PoS (space group P1) by r²SCAN+rVV10 -> calculated minimum direct band gap with spin-orbit coupling 0.74 eV
YScV2O8 (space group I-4) by PET-OMAD-S (machine-learned potential) -> compression modulus 158 GPa